Computed values

formula & space group & theory & spin magnetisation [T] \\
\hline
Fe-Ni-Pt compound FeNiPt & C2, #5 & r²SCAN+SOC & 1.26 \\